Compound  Symmetry  Functional  Result
IrIn6Sb2  P-62m, No. 189  r2SCAN+rVV10  unscreened plasma energy of free electrons 4.40 eV; least unscreened plasma energy over polarisations 4.32 eV; lowest plasmon 12.73 eV; plasmonic quality −ε1/ε2 at 633 nm 0.39; sunlight absorbed by an opaque piece 31 %; daylight through a 10 nm film 16 %
Rh6CuGa5  Cmmm, No. 65  DFT (r2SCAN)  unscreened plasma energy of free electrons 4.42 eV; least unscreened plasma energy over polarisations 4.25 eV; lowest plasmon 19.50 eV; sunlight absorbed by an opaque piece 46 %; daylight through a 10 nm film 25 %; width of hyperbolic range 0.00 eV
SrMg4In4  P42/nmc  DFT (r2SCAN)  unscreened plasma energy of free electrons 3.50 eV; least unscreened plasma energy over polarisations 1.68 eV; lowest plasmon 10.80 eV; plasmonic quality −ε1/ε2 at 633 nm 0.58; sunlight absorbed by an opaque piece 28 %; daylight through a 10 nm film 17 %
LaGaN  Cmcm, No. 63  DFT (r2SCAN)  unscreened plasma energy of free electrons 4.15 eV; least unscreened plasma energy over polarisations 1.76 eV; lowest plasmon 11.59 eV; sunlight absorbed by an opaque piece 52 %; daylight through a 10 nm film 50 %; width of hyperbolic range 1.17 eV
Y5IrZn4  P4/mmm, No. 123  DFT (r2SCAN)  unscreened plasma energy of free electrons 4.06 eV; least unscreened plasma energy over polarisations 3.17 eV; lowest plasmon 12.82 eV; plasmonic quality −ε1/ε2 at 633 nm 0.07; sunlight absorbed by an opaque piece 46 %; daylight through a 10 nm film 31 %
Nb2NiAu  P4/mmm  DFT (r2SCAN)  unscreened plasma energy of free electrons 5.91 eV; least unscreened plasma energy over polarisations 4.92 eV; lowest plasmon 14.28 eV; plasmonic quality −ε1/ε2 at 633 nm 0.53; sunlight absorbed by an opaque piece 34 %; daylight through a 10 nm film 24 %
BaSr2LaRh  P4/mmm, No. 123  DFT (r2SCAN)  unscreened plasma energy of free electrons 2.23 eV; plasmonic quality −ε1/ε2 at 633 nm 0.07; sunlight absorbed by an opaque piece 46 %; daylight through a 10 nm film 37 %; width of hyperbolic range 0.00 eV
Ir6GaAl5  Cmmm, No. 65  DFT (r2SCAN)  unscreened plasma energy of free electrons 4.40 eV; sunlight absorbed by an opaque piece 49 %; daylight through a 10 nm film 33 %; mean interband ε2 from 800 to 2500 nm 24
Ta2SiC  P63/mmc  DFT (r2SCAN)  unscreened plasma energy of free electrons 4.51 eV; least unscreened plasma energy over polarisations 4.12 eV; lowest plasmon 21.53 eV; sunlight absorbed by an opaque piece 43 %; daylight through a 10 nm film 17 %; width of hyperbolic range 0.00 eV
Cr5Os  P4/mmm, No. 123  DFT (r2SCAN)  unscreened plasma energy of free electrons 2.87 eV; least unscreened plasma energy over polarisations 2.28 eV; lowest plasmon 12.80 eV; sunlight absorbed by an opaque piece 44 %; daylight through a 10 nm film 11 %; width of hyperbolic range 0.00 eV
ZrCo3B  Pm-3m, No. 221  DFT (r2SCAN)  unscreened plasma energy of free electrons 1.59 eV; lowest plasmon 15.16 eV; sunlight absorbed by an opaque piece 46 %; daylight through a 10 nm film 18 %; mean interband ε2 from 800 to 2500 nm 33
La2RuIn3  P6_3/mmc, No. 194  DFT (r2SCAN)  unscreened plasma energy of free electrons 2.47 eV; least unscreened plasma energy over polarisations 1.94 eV; lowest plasmon 12.21 eV; sunlight absorbed by an opaque piece 44 %; daylight through a 10 nm film 17 %; width of hyperbolic range 0.00 eV